Hg3 Y1 (P6_3/mmc, no. 194) by DFT-r2SCAN → shortest Hg–Hg bond length 3.11 Å, Y–Hg nearest-neighbor distance 3.13 Å
Ag1 Ca4 Pd3 (P4/mmm, no. 123) by DFT-r2SCAN → Ca–Pd nearest-neighbor distance 3.04 Å, Ca–Ag nearest-neighbor distance 3.11 Å